Simulation summary

Ca4InGa2 (space group R-3m)
functional: DFT (r2SCAN)
mean atomic volume: 29 Å³/atom

MgCuP (space group Pnma), P-site O
functional: r2SCAN with HSE06 band edges
number of unpaired electrons in the +1 charge state: 0.00
number of unpaired electrons in the 0 charge state: 1
number of unpaired electrons in the -1 charge state: 0.00

Al7N4Sb3 (space group R3m)
functional: DFT (r2SCAN)
mean atomic volume: 17 Å³/atom

Sc6PTe5 (space group C2/m)
functional: DFT (r2SCAN)
second-order elastic constant C44: 43.9 GPa
second-order elastic constant C55: 44.8 GPa
second-order elastic constant C66: 34.5 GPa
second-order elastic constant C15: -9.7 GPa
second-order elastic constant C25: 7.3 GPa
second-order elastic constant C35: 0.4 GPa

Heusler Co2TiSn (space group Fm-3m)
functional: PBEsol+DMFT at 600 K with a fixed double counting, paramagnetic
band gap of the paramagnetic state from DMFT: 0.0 eV
mass renormalisation factor within DMFT: 2.07
electronic specific heat coefficient γ per formula unit from dynamical mean-field theory: 26.1 mJ/(mol K²)
largest DMFT instantaneous local moment m_inst along the spin quantisation axis: 1.59 μB
maximum persistent local moment μ_loc (one Cartesian component, paramagnetic DMFT): 0.60 μB

Zn4Hg3Se3Te4 (space group R3m), (0001) plane strained biaxially by -2%
functional: Stillinger-Weber (force field)
ΔE vs. the undeformed cell: 6.201 meV atom⁻¹
average in-plane normal stress (+ tensile, − compressive): -1.886 GPa

Ca4Sb2Te (space group I-42d), electrons
functional: HSE06+SOC
thermopower S with 1e+18 carriers/cm³ at 600 K: -749 μV K⁻¹
thermopower S with 1e+19 carriers/cm³ at 600 K: -551 μV K⁻¹
thermopower S with 1e+20 carriers/cm³ at 600 K: -353 μV K⁻¹
thermopower S with 1e+21 carriers/cm³ at 600 K: -163 μV K⁻¹

GeSeS (space group P2_1/c), Ge-site Sb, growth conditions giving the lowest defect formation energy
functional: r2SCAN+rVV10 with HSE06 band edges
defect formation energy at the valence band maximum (q = +1): 0.01 eV
defect formation energy at the valence band maximum (q = 0): 1.14 eV
defect formation energy at the valence band maximum (q = -1): 2.60 eV

gallium telluride (space group C2/m)
functional: r2SCAN+rVV10 shifted to the HSE06 gap
computed absorption onset relative to the band gap: 0.52 eV
photon energy hν at the 10 per micron onset of direct absorption: 2.74 eV
direct optical absorption coefficient α at λ = 589 nm: 5.4 per μm
ideal PCE at 0.5 μm absorber thickness (direct transitions only): 17.6 %

Na2Tm2B2TeO10 (space group P2_1/c)
functional: hybrid DFT (HSE06)
remark: 4f levels left out
computed direct gap E_g^dir: 5.12 eV
bandgap calculated with spin–orbit coupling (SOC): 5.08 eV
computed lowest direct energy gap with spin–orbit effects: 5.12 eV

LaNiRhSbP (space group P4/nmm)
functional: DFT (r2SCAN)
g(E_F): 0.43 per eV per atom

Rh2Sn3S3 (space group R-3)
functional: r2SCAN+rVV10
shear modulus G: 60 GPa
Young's modulus: 152 GPa